Calculated properties

Compound; Symmetry; Theory; Result
yttrium cobalt ruthenium carbide (YCoRu2C); #123; r2SCAN; "C_abs/V of a small sphere in water (400–700 nm) 11 μm²/μm³; C_abs/V of a small sphere in water (700–1350 nm) 4.8 μm²/μm³"
Rb2H7P3O9; #2; r2SCAN; "per-atom electron population of the occupied O(2p) states 5.0; centroid of the occupied O 2p PDOS (E_VBM = 0) -2.20 eV"